Computed values

orthorhombic BaGd<sub>2</sub>Te<sub>4</sub> [Pnma, no. 62], evaluated at temperature T = 600 K; r2SCAN+rVV10; frequency below which heat is carried in 100 nm grains (50%) 34 cm-1; frequency below which heat is carried in 100 nm grains (90%) 86 cm-1
tetragonal U<sub>6</sub>Mn [I4/mcm, no. 140]; r²SCAN; magnetisation 0.16 T; spin polarisation at Fermi level -3 %